DFT results

Compound & Symmetry & Theory & Result \\
\hline
Nb$_6$VGe & Pm-3, #200 & r2SCAN & conventional cell volume 137.2 Å³; number of formula units Z 1; volume per atom 17.15 Å³ \\
LiAgAu$_2$Br$_8$ & P-1, #2 & PBE+D3(BJ) & volume of the conventional unit cell 320.3 Å³; number of atoms in the cell 12 \\
BaSrMg & Pnma, #62 & r2SCAN & volume of the unit cell 561.2 Å³; number of formula units Z 4; volume per atom 46.77 Å³ \\
ZrMoO5 & Pm & MACE-MPA-0 (machine-learned potential) & unit cell volume (Z = 1) 102.2 Å³ \\
Na$_3$NiCr$_3$S$_8$ & R-3m, #166 & r2SCAN & volume of the conventional unit cell (hexagonal axes, Z = 3) 833.4 Å³ \\
barium indium tantalate & P4/mmm, #123 & r2SCAN & unit cell volume 144.2 Å³; number of formula units Z 1 \\
ThUOs$_4$ & F-43m, #216 & r2SCAN & cell volume V (Z = 4) 442.1 Å³ \\
ZnIn$_4$P$_4$S & R3m, #160 & r2SCAN & unit cell volume (hexagonal axes) 741.0 Å³; number of formula units Z 3; volume per atom 24.70 Å³ \\
PdSn$_4$ & Ccce, #68 & BLYP & unit cell volume 555.3 Å³; number of formula units Z 4 \\
BaPdPb3 & Fmm2 & HSE06 & conventional cell volume (20 atoms) 599.0 Å³; volume per atom 29.95 Å³ \\
SnNb$_2$O$_5$ & P1, #1 & r2SCAN+rVV10 & unit cell volume (Z = 10) 1118 Å³; volume per atom 13.98 Å³ \\
LiAgGa$_2$S$_4$ & I-4, #82 & HSEsol & volume of the unit cell (16 atoms) 323.8 Å³; volume per atom 20.24 Å³ \\
Zr2AlO & P63/mmc & HISS & volume of the unit cell 126.2 Å³; number of formula units Z 2 \\
CoCrO4 & Cmcm & r2SCAN+U & volume of the conventional unit cell 285.4 Å³; number of atoms in the cell 24 \\
RbSbSe$_2$ & C2/c, #15 & PBE & cell volume V (16 atoms) 621.4 Å³ \\
NiIn$_6$Bi$_2$ & P-62m, #189 & r2SCAN+rVV10 & cell volume (9 atoms) 227.6 Å³ \\